DFT results

compound  space group  case  theory  remark  result
ordered PdIn0.75Al0.25  R3  -  r2SCAN  -  L* 81; color coordinate a* -1; b* 5; CIELAB chroma C* 5
Ge2 La1 Li1 Pd1  I-4m2  -  r2SCAN  -  worst-axis ρ0λ 17.6 ×10⁻¹⁶ Ω m²
Au3 Sn3 Sr1  Pmmn  (001) face, film thickness 9.5 Å  HSEsol  doubtful: it includes the strain energy of another functional's geometry  surface energy 0.62 J/m2
ordered NbSe1.5S0.5  P-6m2  -  r2SCAN+rVV10  -  total magnetic moment per atom 0.29 μ_B/atom
Cl6 Cr1 Li2 Na1  C2/c  -  r2SCAN+U  -  average electron effective mass 12.00 m₀
BiCu5S4  Pmmn  -  r2SCAN  -  EFG Vzz (Bi) 35.6 ×10²¹ V/m²; asymmetry parameter η of the Bi EFG tensor 0.37; magnitude of the Bi quadrupole coupling constant 363 MHz; highest zero-field quadrupole resonance frequency of the Bi nuclei 59.9 MHz
discandium carbide  P-3m1  titanium-for-scandium substitution, 1 in every 18 substituted  PBEsol  -  density of states within about 0.4 eV of the Fermi energy 0.846 states/eV per atom
Fe2AlO4  I-4m2  -  HSE06  -  calculated band gap 0.54 eV
Ag1 Al2 Cu1 Te4  I-4  (101) face, Ag termination above Te, from the bulk band edges  r2SCAN+rVV10  -  surface electron affinity χ 3.46 eV
Heusler Co2HfSn  Fm-3m  neutral Sn vacancy, Sn-rich  r2SCAN  ends as Co on Sn's site beside a vacancy of Co  formation energy before geometry optimization 4.65 eV; change in total magnetic moment 2 μB
a-Hf18.18Si18.18N18.18O45.45 (at.%)  -  chlorine-for-oxygen substitution, site mean, εF = ε_VBM, chemical potentials taken from the total energies of the Cl2 and O2 molecules  HSE06  this method failed its lab check in oxides; a learned potential made the glass; the carrier often lies away from the defect  ΔEf (charge state 0) 4.45 eV; ΔEf (charge state -1) 7.46 eV
orthorhombic PtF4(010)/cubic CrN(100) heterojunction  -  -  r2SCAN+rVV10 with HSE06 band edges  -  valence-band offset (PtF4 minus CrN) -1.89 eV; conduction-band offset (PtF4 minus CrN) -0.206 eV
Cu1 P1 Se1 Sn1  R3m  -  r2SCAN+rVV10  -  bulk modulus B0 72 GPa
ordered CuAlTe0.5Se1.5  C2  copper vacancy  r2SCAN with HSE06 band edges  -  (0/-1) thermodynamic transition level above the valence band edge 0.08 eV; (0/-1) thermodynamic transition level below the conduction band edge 2.01 eV
Ba4 P4 Si1  P-43n  -  r2SCAN+rVV10  -  vibrational free energy at 50 K 30 meV atom⁻¹; vibrational free energy at 100 K 25 meV atom⁻¹; vibrational free energy at 200 K 2 meV atom⁻¹; vibrational free energy at 298 K -31 meV atom⁻¹; vibrational free energy at 600 K -174 meV atom⁻¹; vibrational free energy at 1000 K -424 meV atom⁻¹
Ba2 Bi1 Ge1 S5  Cmc2_1  -  r2SCAN+rVV10  -  V/N 26.8 Å³ per atom
rhombohedral bismuth  R-3m  +3% [1-100] uniaxial strain  PET-OMat-S (machine-learned potential)  doubtful: it relaxed to a cell whose proportions differ from the given one's by over 8%  lowest q = 0 optical phonon frequency ν_opt (minus sign if imaginary) 69.78 cm-1
La3 O1 Y1  Pm-3m  -  r2SCAN+rVV10  -  bulk modulus B0 55 GPa
Co4 Mn1 S8  C2/m  evaluated at temperature T = 300 K  r2SCAN  -  wavenumber below which modes carry 50% of the heat in a polycrystal with 100 nm grains 95 cm-1; wavenumber below which modes carry 90% of the heat in a polycrystal with 100 nm grains 180 cm-1
N4 Nb1 Sc2 Zr1  P2/m  -  r2SCAN  -  formation energy -1.91 eV per atom
L12 TiPd3  -  -  PBEsol  without LO-TO splitting  highest-frequency Γ mode without LO–TO splitting 219 cm-1
Fe2 Zn1  P-3m1  -  PBEsol  -  intrinsic resistivity at 300 K 8.3 μΩ·cm
Fe2 Ni1 Ti3  P4/mmm  -  r2SCAN  -  worst-axis ρ0λ 12.4 ×10⁻¹⁶ Ω m²; transport spin polarisation 45 %
ZB indium phosphide  -  gold in an interstitial position  HSE06  -  (+1/0) thermodynamic transition level below the conduction band edge 0.00 eV